First-principles data

* (101) LaCo<sub>2</sub>As<sub>2</sub> surface [I4/mmm], 7.5-Å-thick slab: optB86b-vdW work function Φ 4.43 eV
* SrCaGaGeN [P2<sub>1</sub>/m]: HSE06 + SOC intrinsic Seebeck coefficient at 300 K 414 μV K⁻¹, intrinsic Seebeck coefficient at 600 K 228 μV K⁻¹, intrinsic Seebeck coefficient at 900 K 174 μV K⁻¹